{"compound": "SrAgSn₃(100) slab", "space_group": "I4mm", "method": "r2SCAN+rVV10", "work function φ [eV]": 3.8}
{"compound": "YMgPd₄In₂", "space_group": "R3̄m", "method": "r2SCAN", "d_NN(Mg–Pd) [Å]": 2.70, "d_NN(Pd–In) [Å]": 2.77, "d_NN(Y–Pd) [Å]": 2.90}
{"compound": "KMgCrSe₃", "space_group": "P2₁/m", "method": "r2SCAN+rVV10", "energy above the ground-state hull [meV atom⁻¹]": 78, "crystal binding energy relative to isolated atoms [eV/atom]": 3.60, "mass density [g/cm³]": 3.91}
{"compound": "weberite-type Ag2MgCrF7", "space_group": "Imma", "method": "r2SCAN+U", "elastic constant C11 [GPa]": 144, "elastic constant C12 [GPa]": 70.0, "elastic constant C13 [GPa]": 56.3, "elastic constant C22 [GPa]": 120, "elastic constant C23 [GPa]": 63.2, "elastic constant C33 [GPa]": 103}
{"compound": "CdIn2SiAs4", "space_group": "I-42m", "method": "HSE06+SOC", "Seebeck coefficient along a at zero doping and T = 600 K [μV/K]": -606, "Seebeck coefficient along a at zero doping and T = 900 K [μV/K]": -399, "thermoelectric power of the undoped crystal parallel to the c axis at 600 K [μV/K]": -562, "thermoelectric power of the undoped crystal parallel to the c axis at 900 K [μV/K]": -359}
{"compound": "type-II clathrate germanium(111) slab", "system": "outermost layer 6 Ge, subsurface 3 Ge", "method": "r2SCAN", "surface energy [J/m2]": 0.8, "experiment": "Ge (phase not stated): surface energy 0.76 J/m² (single crystal, (111) face, 1209 K)"}
{"compound": "Mn₂Au₂OS₃", "space_group": "P3m1", "method": "r2SCAN", "mass density [g/cm³]": 7.24, "decomposition energy ΔE_d (compound minus competing phases) [meV atom⁻¹]": 127, "crystal binding energy relative to isolated atoms [eV/atom]": 3.86, "density of states at the Fermi energy [per eV per atom]": 0.29}
{"compound": "TiSnO₄", "space_group": "Cm", "system": "vacancy on the O sublattice, 2a site at (0.12, 0, 0.78)", "method": "DD-RSH-CAM", "remark": "further charges may be stable", "transition level ε(2+/1+) measured from the VBM [eV]": 3.53}
{"compound": "Y5Ir4Au", "space_group": "P4/mmm", "method": "r2SCAN", "DOS(E_F) [per eV per atom]": 0.28}
{"compound": "Sc11Ru4", "space_group": "Fm-3m", "method": "r2SCAN", "vib. free energy (50 K) [meV atom⁻¹]": 30, "vib. free energy (100 K) [meV atom⁻¹]": 27, "vib. free energy (200 K) [meV atom⁻¹]": 7, "vib. free energy (298 K) [meV atom⁻¹]": -23, "vib. free energy (600 K) [meV atom⁻¹]": -157, "vib. free energy (1000 K) [meV atom⁻¹]": -396}
{"compound": "LaEuCoH₆", "space_group": "F4̄3m", "method": "r2SCAN", "spontaneous magnetization [T]": 1.08}
{"compound": "NH₄InCl₄", "space_group": "I4₁/a", "method": "r2SCAN+rVV10", "rate of change of the band gap with pressure [meV/GPa]": 22.3, "calculated band gap volume deformation potential [eV]": -0.37, "calculated hydrostatic deformation potential of the lowest direct gap (dE/d ln V) [eV]": -0.37, "bulk modulus B [GPa]": 16.7}
{"compound": "MgGa₂HfO₆", "space_group": "R3", "method": "MN15", "calculated VBM–CBM gap [eV]": 7.6}
{"compound": "K₂LiGaAs₂", "space_group": "Cmce", "method": "r2SCAN", "density-of-states mass of conduction electrons [m₀]": 0.18, "N_c at 300 K [cm^-3]": 1.9e+18, "CB1–CB2 separation [eV]": 0.14, "effective mass of a hole (m*_h) [m₀]": 0.76, "DOS effective mass m*_DOS (holes) [m₀]": 1.4, "N_v at 300 K [cm^-3]": 4.4e+19}
{"compound": "YAl₇N₈", "space_group": "Cm", "system": "vacancy on the N sublattice, 2a site at (0.7, 0, 0.01)", "method": "HSE06", "remark": "further charges may be stable", "transition level ε(3+/2+) measured from the VBM [eV]": 1.27, "transition level ε(3+/2+) measured down from the CBM [eV]": 3.26, "transition level ε(2+/1+) measured from the VBM [eV]": 1.39, "transition level ε(2+/1+) measured down from the CBM [eV]": 3.14, "transition level ε(1+/0) measured from the VBM [eV]": 3.98, "transition level ε(1+/0) measured down from the CBM [eV]": 0.55}
{"compound": "Cs₂LiFeH₆", "space_group": "P3̄m1", "method": "r2SCAN", "principal EFG component V_zz at the Cs site [×10²¹ V/m²]": 7.67, "Cs quadrupolar asymmetry parameter η_Q": 0.13, "Cs quadrupolar coupling constant C_Q (absolute value) [MHz]": 0.636, "highest ν_NQR(Cs) [MHz]": 0.136, "principal EFG component V_zz at the Li site [×10²¹ V/m²]": -0.32, "Li quadrupolar asymmetry parameter η_Q": 0.04}